Formula; Functional; Remark; Result
Sr0.5Pb0.5Sn0.75Ti0.25O3/Sr0.5Pb0.5SnO3 on Sr0.5Pb0.5SnO3(001); a dielectric-dependent hybrid with spin–orbit coupling; this method failed a lab check: barrier for electrons; electron barrier from the first layer into the second -0.820 eV
In0.5625Ga0.4375As0.125P0.875/GaAs interface, coherently strained to (001)-oriented GaAs; HSE06 with spin–orbit coupling; -; "electron barrier from the first layer into the second -0.0519 eV; hole barrier from the first layer into the second -0.318 eV; theoretical first layer's gap 1.67 eV; theoretical second layer's gap 1.30 eV"
MgS1−xSex (x = 0.875)/HgxCd1−xS (x = 0.25) interface, coherently strained to (110)-oriented InP; HSE06 with spin–orbit coupling; -; "electron barrier from the first layer into the second -1.508 eV; hole barrier from the first layer into the second -0.465 eV; theoretical first layer's gap 3.573 eV; theoretical second layer's gap 1.600 eV"
ZnTe/MgS1−xTex (x = 0.5625) interface, coherently strained to (110)-oriented GaSb; HSE06 with spin–orbit coupling; -; "electron barrier from the first layer into the second -0.0588 eV; hole barrier from the first layer into the second 0.923 eV; theoretical first layer's gap 1.95 eV; theoretical second layer's gap 2.82 eV"
β-Al0.25Ga1.75O3/β-Al1.5In0.5O3 on β-Ga2O3(−201); a dielectric-dependent hybrid with spin–orbit coupling; -; "electron barrier from the first layer into the second 0.826 eV; theoretical first layer's gap 5.25 eV; theoretical second layer's gap 6.11 eV"
Si1−xGex (x = 0.84375)/Si1−xGex (x = 0.375) interface, coherently strained to (001)-oriented Si; HSE06 with spin–orbit coupling; -; "electron barrier from the first layer into the second -0.190 eV; hole barrier from the first layer into the second 0.495 eV; theoretical first layer's gap 0.552 eV; theoretical second layer's gap 0.856 eV"
Ge/GaAs0.125P0.625Sb0.25 interface, coherently strained to (110)-oriented GaAs; HSE06 with spin–orbit coupling; this method failed a lab check: barrier for electrons; electron barrier from the first layer into the second 0.356 eV
LaScO3/LaScxLu1−xO3 (x = 0.75) interface, coherently strained to (001)-oriented LaScO3; a dielectric-dependent hybrid with spin–orbit coupling; this method failed a lab check: barrier for electrons; electron barrier from the first layer into the second 0.143 eV
AlAs1−xSbx (x = 0.5)/AlAs1−xSbx (x = 0.6875) interface, coherently strained to (110)-oriented InP; HSE06 with spin–orbit coupling; -; "electron barrier from the first layer into the second -0.084 eV; hole barrier from the first layer into the second -0.256 eV; theoretical first layer's gap 1.520 eV; theoretical second layer's gap 1.180 eV"
Si0.4375Ge0.5Sn0.0625/Si on Si0.75Ge0.25(001); HSE06 with spin–orbit coupling; -; "electron barrier from the first layer into the second -0.315 eV; hole barrier from the first layer into the second 0.613 eV; theoretical first layer's gap 0.663 eV; theoretical second layer's gap 0.961 eV"
KTaO3/SrZr0.5Ti0.5O3 on KTaO3(001); a dielectric-dependent hybrid with spin–orbit coupling; this method failed a lab check: barrier for electrons; electron barrier from the first layer into the second 0.763 eV
In0.25Al0.75As0.8125Sb0.1875/AlAs1−xSbx (x = 0.625) interface, coherently strained to (001)-oriented InP; HSE06 with spin–orbit coupling; -; "electron barrier from the first layer into the second 0.063 eV; hole barrier from the first layer into the second -0.301 eV; theoretical first layer's gap 1.652 eV; theoretical second layer's gap 1.414 eV"
β-(AlxGa1−x)2O3 (x = 0.625)/β-AlInxGa1−xO3 (x = 0.25) interface, coherently strained to (010)-oriented β-Ga2O3; a dielectric-dependent hybrid with spin–orbit coupling; -; "electron barrier from the first layer into the second -0.655 eV; theoretical first layer's gap 6.37 eV; theoretical second layer's gap 5.73 eV"
Al0.75Ga0.25As0.5625Sb0.4375/Al0.0625Ga0.9375As0.4375Sb0.5625 interface, coherently strained to (001)-oriented InP; HSE06 with spin–orbit coupling; -; "electron barrier from the first layer into the second -0.345 eV; hole barrier from the first layer into the second -0.421 eV; theoretical first layer's gap 1.544 eV; theoretical second layer's gap 0.777 eV"
InAs/In0.25Al0.75Sb on Al0.8125Ga0.1875Sb(001); HSE06 with spin–orbit coupling; -; "electron barrier from the first layer into the second 1.45 eV; hole barrier from the first layer into the second -0.312 eV; theoretical first layer's gap 0.193 eV; theoretical second layer's gap 1.33 eV"
In0.0625Al0.125Ga0.8125N/In0.125Al0.5625Ga0.3125N interface, coherently strained to (0001)-oriented GaN; HSE06 with spin–orbit coupling; -; "electron barrier from the first layer into the second 0.299 eV; theoretical first layer's gap 3.163 eV; theoretical second layer's gap 3.778 eV"